First-principles data

| Compound | Space group | Theory | Magnetic moment per formula unit [μB] |
|---|---|---|---|
| CsTi2SbO6 | P-3 | DFT (r2SCAN) | 0.00 |